LuB₃ in #51, partner: Mg(0001)
functional: DFT (r2SCAN)
r²SCAN adhesion energy per unit area on magnesium (0001): 1.54 J m⁻²
adhesion-to-cohesion ratio for contact with magnesium (0001) at the r²SCAN level: 1.26